Calculations on In2Zn3Pt2 in P63/mmc, No. 194 with r2SCAN meta-GGA yield a states at Fermi level with spin-orbit coupling of 0.37 per eV per atom.